DFT results

ZrCu2Se2S (space group C2/m, #12) / r²SCAN / S quadrupolar coupling magnitude 12.1 MHz / highest nuclear quadrupole resonance frequency of sulfur 6.12 MHz
Cs4Sn3PbSb4 (space group P3m1), -0.8% biaxial strain in the (10-10) plane / HSE06 / lowest zone-center optical phonon frequency (negative if imaginary) 33.44 cm-1
Al2MgSe2S2 (space group C2, #5) / AM05 / average electron effective mass 0.22 m_e
Ir3Hf5 (space group P6_3/mcm, #193) / r²SCAN / hafnium 5d density of states at the Fermi energy per eV per hafnium atom 0.98 / iridium 5d density of states at the Fermi energy per eV per iridium atom 0.23
Ni5Pt2 (space group C2/m) / r²SCAN / nickel 3d density of states at the Fermi energy per eV per nickel atom 1.19 / platinum 5d density of states at the Fermi energy per eV per platinum atom 0.47
In2AuSr (space group Cmcm, #63) / r²SCAN / density of states at the Fermi level 0.31 per eV per atom
Fe5GeB2 (space group I4/mcm, #140) / r2SCAN + SOC / magnetocrystalline anisotropy constant -0.72 MJ/m³ / MAE -0.073 meV per magnetic atom / magnetization due to electron spin 1.65 T
Ga0.875Mo0.125N (space group P6_3mc, #186), configurationally random alloy / HSE06 / computed bandgap 0.9 eV
Cd3BeS4 (space group I-42m), self-trapped electron / r²SCAN (remark: no self-trapped carrier was found) / polaron binding energy 0.00 eV
Rh5Pt (space group P4/mmm) / PBEsol / lowest zone-center optical phonon frequency (negative if imaginary) 88.21 cm-1
HfRhZn (space group Pnma) / r²SCAN / density 11.72 g/cm3 / formation energy ΔEcp relative to the most competing phases 52 meV atom⁻¹ / cohesive energy Ec 5.11 eV/atom / density of states at the Fermi energy 0.48 per eV per atom
CdSrCs2Sb2 (space group Pmc2_1, #26) / r2SCAN+rVV10 / electric field gradient (EFG) Vzz at strontium nuclei 1.76 ×10²¹ V/m² / Sr-site field-gradient asymmetry parameter 0.27 / Sr quadrupolar coupling magnitude 13.0 MHz / highest nuclear quadrupole resonance frequency of strontium 2.15 MHz / electric field gradient (EFG) Vzz at cadmium nuclei -3.96 ×10²¹ V/m² / Cd-site field-gradient asymmetry parameter 0.86